With r²SCAN, we obtain for Mo2FeSe4 (space group P-1, No. 2) a hull distance of 106 meV/atom, a cohesion energy of 4.26 eV atom⁻¹ and a theoretical density of 6.41 g/cm3.
With r2SCAN+rVV10, we obtain for CuRb4CsP2 (space group P63/mmc, No. 194) a hull distance of 0.0 meV/atom, a cohesion energy of 2.29 eV atom⁻¹ and a theoretical density of 3.55 g/cm3.
With r2SCAN+U, we obtain for PtNiNa2O4 (space group P2/m, No. 10) a hull distance of 0.0 meV/atom, a theoretical density of 7.02 g/cm3 and a SOC-corrected formation energy of -1.382 eV atom⁻¹.
Calculations on YInSe2 (space group R3m) with r2SCAN+rVV10 yield a hull distance of 54 meV/atom, a cohesion energy of 4.58 eV atom⁻¹ and a theoretical density of 5.32 g/cm3.
Calculations on C16H11BrN2O3 (space group P-1) with r2SCAN+rVV10 yield a hull distance of 383 meV/atom, a cohesion energy of 5.15 eV atom⁻¹ and a theoretical density of 1.79 g/cm3.
With r²SCAN, we obtain for Na(N2H4)2(BH4) (space group Cc) a hull distance of 227 meV/atom, a cohesion energy of 3.22 eV atom⁻¹ and a theoretical density of 1.13 g/cm3.
With r2SCAN+rVV10, we obtain for RaLa2MnS5 (space group I4/mcm) a hull distance of 0.0 meV/atom, a cohesion energy of 5.45 eV atom⁻¹, a theoretical density of 5.35 g/cm3 and a SOC-corrected formation energy of -2.228 eV atom⁻¹.
Calculations on BaTlKF6 (space group P-31c, No. 163) with r²SCAN yield a hull distance of 85 meV/atom, a cohesion energy of 4.08 eV atom⁻¹, a theoretical density of 4.55 g/cm3 and a SOC-corrected formation energy of -2.930 eV atom⁻¹.
With r2SCAN+rVV10, we obtain for TlCsHI3 (space group Cmcm, No. 63) a hull distance of 80 meV/atom, a cohesion energy of 2.42 eV atom⁻¹, a theoretical density of 4.59 g/cm3 and a SOC-corrected formation energy of -0.744 eV atom⁻¹.
Calculations on C4H14CdCl4N2 (space group P21/c) with r2SCAN+rVV10 yield a hull distance of 48 meV/atom, a cohesion energy of 3.73 eV atom⁻¹ and a theoretical density of 2.18 g/cm3.
With r2SCAN+U+rVV10, we obtain for MnSrCsBr5 (space group C2/c, No. 15) a hull distance of 91 meV/atom and a theoretical density of 3.60 g/cm3.
With r2SCAN+U, we obtain for RaPuCl6 (space group R-3) a hull distance of 21 meV/atom and a theoretical density of 4.15 g/cm3.
With r2SCAN+rVV10, we obtain for C28H40B2N8Ni (space group P-1, No. 2) a hull distance of 179 meV/atom, a cohesion energy of 4.71 eV atom⁻¹ and a theoretical density of 1.46 g/cm3.
With r2SCAN+rVV10, we obtain for ZnTl2SiSe4 (space group I-42m, No. 121) a hull distance of 6 meV/atom, a cohesion energy of 3.36 eV atom⁻¹, a theoretical density of 6.67 g/cm3 and a SOC-corrected formation energy of -0.575 eV atom⁻¹.
With r2SCAN+rVV10, we obtain for AgScSnTe3 (space group Cmcm) a hull distance of 80 meV/atom, a cohesion energy of 3.70 eV atom⁻¹, a theoretical density of 6.61 g/cm3 and a SOC-corrected formation energy of -0.628 eV atom⁻¹.
With r²SCAN, we obtain for La2TiPdAs2O2 (space group P-4m2) a hull distance of 0.0 meV/atom, a cohesion energy of 5.79 eV atom⁻¹ and a theoretical density of 6.65 g/cm3.
Calculations on CuCd2GaS4 (space group Cm) with r²SCAN yield a hull distance of 74 meV/atom, a cohesion energy of 3.27 eV atom⁻¹ and a theoretical density of 4.62 g/cm3.
Calculations on Na2In2(HPO4)4·H2O (space group P-1) with r²SCAN yield a hull distance of 0.0 meV/atom, a cohesion energy of 4.65 eV atom⁻¹ and a theoretical density of 3.20 g/cm3. In experiments on Na2In2(PO3(OH))4(H2O) (phase not stated), the density is 3.217 g/cm³ (triclinic, calculated from X-ray cell).
Calculations on C6H2N3Cl3 (space group P21, No. 4) with r2SCAN+rVV10 yield a hull distance of 337 meV/atom, a cohesion energy of 4.84 eV atom⁻¹ and a theoretical density of 1.90 g/cm3.
With r2SCAN+U, we obtain for UFrF6 (space group R-3, No. 148) a hull distance of 0.0 meV/atom and a theoretical density of 5.89 g/cm3.
With r²SCAN, we obtain for beta-Li3Sb a hull distance of 10 meV/atom, a cohesion energy of 2.55 eV atom⁻¹, a theoretical density of 3.38 g/cm3 and a SOC-corrected formation energy of -0.731 eV atom⁻¹. In experiments on it, the density is 3.34 g/cm³ (β, X-ray density).
With r2SCAN+rVV10, we obtain for Na2TlOsBr8 (space group P2/m) a hull distance of 48 meV/atom, a cohesion energy of 2.93 eV atom⁻¹, a theoretical density of 5.23 g/cm3 and a SOC-corrected formation energy of -0.836 eV atom⁻¹.
With r²SCAN, we obtain for BaTe4O9 (space group C2/c) a hull distance of 0.0 meV/atom, a cohesion energy of 4.07 eV atom⁻¹, a theoretical density of 5.48 g/cm3 and a SOC-corrected formation energy of -1.439 eV atom⁻¹.
With r²SCAN, we obtain for TcZrSr2O6 (space group P4/mmm, No. 123) a hull distance of 41 meV/atom, a cohesion energy of 6.23 eV atom⁻¹ and a theoretical density of 5.72 g/cm3.